Formula  Space group  System  Method  Remark  Result
hexagonal Fe2W  P63/mmc  isolated Ni impurity  DFT (r2SCAN)  it replaces Fe  E_sol at the solubility limit 0.39 eV; volume change -2.0 Å³ per solute atom; magnetic moment m of the solute 0.8 Bohr magnetons
ZrPtSi  Pnma  dilute Y solute  DFT (r2SCAN)  it replaces Zr  E_sol at the solubility limit 0.48 eV; volume change 5.2 Å³ per solute atom